1. yttrium scandate (001) [Pnma] with an yttrium monosilicide (001) [Cmcm] overlayer: r²SCAN+rVV10 shortest distance across 1.84 Å, interface dipole 0.429 eV
2. C6H4Cu2N2S2 (Ama2): r²SCAN and r²SCAN+rVV10 refractive indices for light polarised (along a) 1.887, refractive indices for light polarised (along b) 1.932, refractive indices for light polarised (along c) 2.440